DFT results

CsDyMo2O8 in P2/c, at 600 K / r²SCAN / median speed (heat carriers along the worst direction): 0.89 km/s / median lifetime (heat carriers along the worst direction): 1.3 ps
calcium selenate (CaSeO4) in I4_1/a, Cl(O) center, in equilibrium with the phases into which the crystal would decompose / r2SCAN with HSE06 band edges / formation energy with Fermi level at valence band top (charge 0): 3.56 eV / formation energy with Fermi level at valence band top (charge -1): 6.91 eV
orthorhombic barium digermanide, Sb(Ge) center, site 4c at 0.42 0.25 0.59, in the growth that favours it most / r2SCAN with HSE06 band edges / formation energy with Fermi level at valence band top (charge +1): 0.01 eV / formation energy with Fermi level at valence band top (charge 0): 0.94 eV
Bi(HSeO3)(SeO3) in Cc, Sn(Bi) center / r2SCAN+rVV10 with HSE06 band edges / zero phonon line (electron capture at charge 0): 2.66 eV / relaxation energy (electron capture at charge 0): 1.26 eV / mean phonon energy (electron capture at charge 0): 57 meV / lower bound on the Huang Rhys factor (electron capture at charge 0): 22.2 / classical barrier to nonradiative capture (electron capture at charge 0): 0.39 eV / emission peak if radiative (electron capture at charge 0): 1.40 eV
beryllium telluride (BeTe) in F-43m / r²SCAN / bulk modulus: 59 GPa [lab value: bulk modulus 66.8 GPa]
LaFeIrSi2 in I-4m2, Ca substituting for La, 1 in 5 / TM (remark: doubtful: it includes the strain energy of another functional's geometry) / substitution energy: 0.92 eV
Zn8Se7S in F-43m, Li(Zn) center, site 16e at 0.62 0.62 0.62 / r2SCAN with HSE06 band edges / transition level above valence band (0/-1): 0.12 eV / transition level below conduction band (0/-1): 2.35 eV
HfTiMo in Amm2 / r²SCAN / calculated band gap with spin-orbit coupling: 0.00 eV
CsLi2BS3 in Pnma / r2SCAN shifted to the HSE06 gap / refractive index at long wavelengths: 1.91 / electronic permittivity: 3.64 / refractive index at 589 nm: 1.96 / birefringence at long wavelengths: 0.114 / birefringence at 589 nm: 0.134 / Abbe number: 22
CeHgSbO in P4/nmm / r²SCAN / hole mass (in the ab plane): 1.1 m_e / hole mass (along c): 3.6 m_e
HfIr3 in Pm-3m, +1.5% shear strain between [001] and [110] / HSE (remark: without LO-TO splitting) / highest zone-center phonon frequency: 181 cm⁻¹
titanium in copper at 550 K / r²SCAN / free energy of segregation to grain boundaries: -0.428 eV / segregation energy at the deepest site: -0.527 eV / volume added per dissolved atom: 5.16 Å³
Mg2BeTe3 in Cc / GGA-PBEsol / lowest optical phonon at the zone centre (negative if imaginary): 44.53 cm⁻¹
KBa2CrCl8 in P-1 / r2SCAN+U+rVV10 / hole mass (at 3° from [011]): 10 m_e / hole mass (at 24° from [11−1]): 19 m_e / hole mass (at 26° from the normal to the bc plane): 35 m_e
Sc6WO12 in R-3, V(O) center, site 18f at 0.02 0.22 0.39, in the growth that favours it most / r2SCAN with HSE06 band edges (remark: further charges may be stable) / formation energy with Fermi level at valence band top (charge +2): -4.89 eV / formation energy with Fermi level at valence band top (charge +1): -1.15 eV
ZrMoN in P31m / PET-OMat-S (machine-learned potential) / lowest optical phonon at the zone centre (negative if imaginary): 120.2 cm⁻¹